Computed values

Crystal  Symmetry  Functional  Magnetization M [μB per atom]
L12 Rh3Ta  Pm-3m, No. 221  RPBE  0.00
F6FeK3  Fm-3m, No. 225  r2SCAN+U  0.00
Sc3Fe2Ge4  P-1  DFT-r2SCAN  0.00
FeNiRuV  Pmmm, No. 47  DFT-r2SCAN  0.61
CoF7Sn  P-1, No. 2  r2SCAN+U+rVV10  0.00
Bi3La3O11  Pn-3, No. 201  DFT-r2SCAN  0.00
α-hafnium molybdate  -  r2SCAN+rVV10  0.00
EuK4O9Si3  Ama2, No. 40  DFT-r2SCAN  0.41